First-principles data

r2SCAN run on ZnHfN2 (#33) finished: unit cell volume (Z = 4) = 213.9 Å³
r2SCAN run on MgV6Sn6 (P6/mmm) finished: unit cell volume (13 atoms) = 238.7 Å³